First-principles data

formula	space group	method	net magnetization [μB per atom]
ScSnS3	C2/m, No. 12	r2SCAN	0.00
Y5Bi3O12	Im-3m	r2SCAN	0.00
AgAuInGaTe3Se	P1, No. 1	r2SCAN	0.00
orthorhombic chromium monoboride	-	vdW-DF2	0.00